Simulation summary

Crystal  Space group  Theory  Energy offset between the first and second valence bands [eV]
α-barium aluminum pentafluoride  -  r²SCAN  0.00
tetragonal sodium silver bismuth sulfide (NaAgBi2S4)  #119  r²SCAN  0.20
tetragonal magnesium tin sulfide (Mg2SnS4)  #91  r²SCAN  0.00
TlIn4Cl5  I4/m  r2SCAN+rVV10  0.54
alpha-quartz beryllium difluoride  -  r²SCAN  0.00
orthorhombic lithium actinium gold oxide (LiAc4AuO8)  #65  r²SCAN  0.00
rhombohedral francium platinum sulfide (FrPt2S3)  #166  r2SCAN+rVV10  0.07
tetragonal barium hafnium sulfide (Ba2HfS4)  #139  r2SCAN+rVV10  0.08